When LaCa6 (R-3, #148) is calculated with PBEsol, the conventional cell volume (hexagonal axes, Z = 3) is 823.6 Å³.

When ZrCuAl (P63/mmc) is calculated with PBEsol, the conventional cell volume (Z = 2) is 98.79 Å³ and the volume per atom is 16.47 Å³.

We ran r2SCAN+rVV10 on Cu16Mg8PtGe7Te32 (I-42m) and found that its conventional cell volume is 3574 Å³ and its number of atoms in the cell is 128.

We ran PBEsol on KSe (Immm, #71) and found that its conventional cell volume is 281.4 Å³ and its number of atoms in the cell is 8.

When CsSrI3 (Cmcm, #63) is calculated with r2SCAN+rVV10, the conventional cell volume (Z = 4) is 929.8 Å³ and the volume per atom is 46.49 Å³.

When InGaTeSe (P-6m2) is calculated with r2SCAN, the conventional cell volume is 250.6 Å³ and the number of atoms in the cell is 8.

When Ta2MoS4Se2 (P3m1) is calculated with r2SCAN+D3(BJ), the conventional cell volume (Z = 1) is 183.1 Å³ and the volume per atom is 20.34 Å³.

We ran MACE-MPA-0 (machine-learned potential) on Ag2InGaO4 (P-6m2, #187) and found that its conventional cell volume (16 atoms) is 223.6 Å³ and its volume per atom is 13.98 Å³.

When BaLaMn2S5 (P4/mmm, #123) is calculated with PET-OMat-S (machine-learned potential), the conventional cell volume (9 atoms) is 206.8 Å³.

When Nb6PdPt (Pm-3) is calculated with r2SCAN, the conventional cell volume is 138.2 Å³, the number of formula units Z is 1 and the volume per atom is 17.28 Å³.

When Sc4Co2Sn5 (C2/m, #12) is calculated with MACE-MPA-0 (machine-learned potential), the conventional cell volume (22 atoms) is 465.1 Å³.

We ran PET-OMat-S (machine-learned potential) on RhCu (P-6m2, #187) and found that its conventional cell volume is 26.42 Å³ and its number of atoms in the cell is 2.

We ran r2SCAN+U on Fe2SiO4F (C2/m) and found that its conventional cell volume (Z = 4) is 401.3 Å³.

We ran r2SCAN on δ′-NbN (P63/mmc) and found that its conventional cell volume is 43.34 Å³, its number of atoms in the cell is 4 and its volume per atom is 10.84 Å³.

When Pb8Se3Te2S3 (P2/m, #10) is calculated with PBEsol, the conventional cell volume is 460.1 Å³, the number of atoms in the cell is 16 and the volume per atom is 28.75 Å³.

When Ni2PtSn6 (P-31m, #162) is calculated with r2SCAN, the conventional cell volume is 201.4 Å³, the number of atoms in the cell is 9 and the volume per atom is 22.38 Å³.

When Sc3Ni20B6 (Fm-3m, #225) is calculated with PBE, the conventional cell volume is 1199 Å³ and the number of formula units Z is 4.

We ran PBE+D3(BJ) on Se5S4 (P1, #1) (remark: doubtful) and found that its conventional cell volume is 212.3 Å³ and its number of atoms in the cell is 9.

We ran r2SCAN+rVV10 on Sr4N2Te (Cmcm) and found that its conventional cell volume is 712.0 Å³, its number of formula units Z is 4 and its volume per atom is 25.43 Å³.

When MnFePt3Ni3 (P4mm) is calculated with PBEsol, the conventional cell volume (8 atoms) is 101.6 Å³.

When NbW2MoC4 (Cmm2) is calculated with PBE, the conventional cell volume is 171.7 Å³ and the number of atoms in the cell is 16.

When Ir3BSb (C2, #5) is calculated with r2SCAN+rVV10, the conventional cell volume is 294.0 Å³ and the number of formula units Z is 4.

We ran r2SCAN on HfFeIrZn (F-43m, #216) and found that its conventional cell volume (16 atoms) is 241.3 Å³.

When BeAl6O10 (P21/c, #14) is calculated with optB86b-vdW, the conventional cell volume (136 atoms) is 1198 Å³ and the volume per atom is 8.810 Å³.